wurtzite GaN, calcium–carbon complex (Ca_Ga–C_N)
functional: DFT-HSE06
remark: C_N–Ca_Ga(+4) may not be converged; shallow levels aren't counted
maximum stable defect charge q: 4 e